DFT results

Within DFT (LDA), PbSiCSn [Cm] is found to have a unit cell volume of 514.8 Å³, a number of formula units Z of 6 and a volume per atom of 21.45 Å³. Si3GeSn2 [I-4m2] was studied in DFT-PBEsol, where its volume of the unit cell (Z = 2) equals 299.7 Å³ and its volume per atom equals 24.97 Å³. K2Pb3I8 [C2/m] was studied in r2SCAN+rVV10, where its unit-cell volume equals 1205 Å³, its number of atoms in the cell equals 26 and its volume per atom equals 46.36 Å³. SnPbSTe [R3m] was studied in DFT-PBE, where its cell volume (hexagonal axes, Z = 3) equals 484.1 Å³. BaCu2Ga [R-3m] was studied in DFT-PBEsol, where its unit cell volume (hexagonal axes) equals 261.4 Å³ and its number of formula units Z equals 3. Within DFT (r2SCAN), HfTaNbRu3 [P4mm] is found to have a volume of the unit cell (Z = 1) of 96.78 Å³. BiZr2O2 [I4/mmm] was studied in r2SCAN+rVV10, where its volume of the conventional unit cell equals 161.3 Å³ and its number of formula units Z equals 2. CrFeBr6 [R3] was studied in rev-vdW-DF2 (remark: not the ground state), where its unit cell volume (hexagonal axes, Z = 3) equals 640.1 Å³ and its volume per atom equals 26.67 Å³. Ta3NbC4 [I4/mmm] was studied in PET-OMAD-S (machine-learned potential), where its cell volume V (16 atoms) equals 175.4 Å³. Within DFT (r2SCAN), Sc4RhGa2Al [R-3m] is found to have a volume of the conventional unit cell (hexagonal axes, Z = 3) of 439.9 Å³ and a volume per atom of 18.33 Å³. Y2B [R-3m] was studied in PBEsol+U, where its unit-cell volume (hexagonal axes) equals 217.0 Å³ and its number of formula units Z equals 3. Mg3Zn5O8 [Pm] was studied in MACE-MPA-0 (machine-learned potential), where its unit cell volume equals 196.8 Å³ and its number of formula units Z equals 1.